With DFT-r2SCAN, we obtain for La$_2$Y$_2$Al$_3$Ga intermetallic (P$\bar{4}$m2, #115) a unit cell volume of 202.2 Å³ and a number of formula units Z of 1.
With DFT-PBEsol, we obtain for wolframite-type magnesium wolframate (P2/c, #13) a conventional cell volume of 131.4 Å³, a number of atoms in the cell of 12 and a volume per atom of 10.95 Å³.
With MACE-MPA-0 (machine-learned potential), we obtain for Fe$_5$Co$_5$PtNi intermetallic (Imm2, #44) a unit-cell volume (24 atoms) of 288.3 Å³.
Calculations on PbCaZr2O6 (I-42m) with DFT-PBE yield a volume of the unit cell of 277.9 Å³, a number of atoms in the cell of 20 and a volume per atom of 13.89 Å³.
With DFT-PBEsol, we obtain for Ru$_3$Co intermetallic (C2/m, #12) a volume of the unit cell of 200.5 Å³ and a number of formula units Z of 4.
Calculations on La$_2$CdPtO$_6$ (lanthanum cadmium platinum oxide) (P2$_1$/c, #14) with DFT-r2SCAN yield a unit cell volume (20 atoms) of 273.8 Å³.
Calculations on AlI$_3$Cl$_6$ (C2/c, #15) with r2SCAN+rVV10 yield a unit cell volume (Z = 8) of 2557 Å³.
With DFT-r2SCAN, we obtain for SrCa$_2$N$_2$ (strontium calcium nitride) (Pbcn, #60) a volume of the unit cell of 370.2 Å³ and a number of atoms in the cell of 20.
With r2SCAN+U, we obtain for Gd$_2$Ni$_2$O$_5$ (gadolinium nickel oxide) (P$\bar{1}$, #2) a unit cell volume (Z = 8) of 912.2 Å³.
Calculations on TiW intermetallic (P2$_1$/m, #11) with PET-MAD-S 1.6 (machine-learned potential) yield a unit cell volume of 64.87 Å³, a number of formula units Z of 2 and a volume per atom of 16.22 Å³.
With DFT-PBEsol, we obtain for Y$_2$Ag$_2$Cd$_3$ intermetallic (C2/m, #12) a conventional cell volume of 306.3 Å³ and a number of formula units Z of 2.
With DFT-r2SCAN, we obtain for SrRh$_2$O$_4$ (strontium rhodium oxide) (Pmmn, #59) a cell volume V of 374.6 Å³, a number of atoms in the cell of 28 and a volume per atom of 13.38 Å³.